* LaHI2 (R3m): RS-DDH calculated smallest direct gap 4.250 eV
* Zn2STe (P3m1), +1.5% uniaxial strain along [0001]: r²SCAN calculated smallest direct gap 0.679 eV
* KMg4PAs2 (P4/mmm, #123), at a pressure of 2 GPa: GW (G0W0 from r2SCAN) calculated smallest direct gap 2.086 eV
* CdGa2SnO6 (C2/c, #15): HSE06 calculated smallest direct gap 3.558 eV
* AlB2N3 (Imm2, #44), at a pressure of 2 GPa: r²SCAN calculated smallest direct gap 3.930 eV
* Cu2InGaS4 (I-42m, #121), at a pressure of 1.5 GPa: HSEsol calculated smallest direct gap 1.452 eV
* Ga2Al5P7 (R3m, #160): DD-RSH-CAM+SOC calculated smallest direct gap 3.017 eV
* CdMgSSe (R3m), +1.5% biaxial strain in the (0001) plane: DD-r2SCANH calculated smallest direct gap 2.740 eV
* wolframite-type scandium tantalate (P2/c, #13): optB88-vdW calculated smallest direct gap 4.149 eV
* LaSi2NbO8 (I-4m2, #119): LDA calculated smallest direct gap 2.521 eV
* Rb2AgBiF6 (Fm-3m), on the lattice of Rb2AgYF6: HSE06 calculated smallest direct gap 4.895 eV, median energy of the optical transitions 12.20 eV
* Al7Sb5As2 (R3m, #160), (0001) plane strained biaxially by +2%: PBEsol calculated smallest direct gap 0.377 eV